Calculated properties

NiCoV (Imm2); MACE-MPA-0 (machine-learned potential) (remark: doubtful: the cell and its end members may not have kept one structure); energy of mixing from VNi2 and VCo2 in the Immm structure: 26.11 meV/atom